{"formula": "IrMg₂P", "sg": "Amm2", "xc": "r²SCAN", "cell volume V (8 atoms) [Å³]": 138.7, "volume per atom [Å³]": 17.34}
{"formula": "Ag5Zn4Ga2", "sg": "C2/m", "xc": "r²SCAN", "cell volume V (Z = 2) [Å³]": 350.0}
{"formula": "GaFe", "sg": "Pm3̄m", "xc": "r²SCAN", "remark": "doubtful", "cell volume V (Z = 1) [Å³]": 25.33, "volume per atom [Å³]": 12.67}
{"formula": "LaCr2Si2", "sg": "I4/mmm", "xc": "MACE-MPA-0 (machine-learned potential)", "remark": "not the ground state; doubtful: it relaxed to a cell whose proportions differ from the given one's by over 8%", "cell volume V (Z = 2) [Å³]": 179.7}